First-principles data

Ca6Au5In (Cmmm) was studied in r2SCAN, where its wavelength of the reflectance dip equals 480 nm and its R_min at the reflectivity dip equals 34 %.

Within r2SCAN, EuRhAl4Si2 (P4/mmm) is found to have a wavelength of the reflectance dip of 400 nm and a R_min at the reflectivity dip of 48 %.

RbAg4Br7 (Immm) was studied in r2SCAN+rVV10, where its wavelength of the reflectance dip equals 550 nm and its R_min at the reflectivity dip equals 0.0 %.